DFT results

We ran PET-MAD-S 1.6+D3(BJ) (machine-learned potential) on Zn4SSe3 in P-43m and found that its direction-averaged lattice contribution to the thermal conductivity at 300 K is 18.67 W/mK and its isotropic average of the lattice thermal conductivity tensor at 300 K in the absence of isotopic disorder is 19.56 W/mK.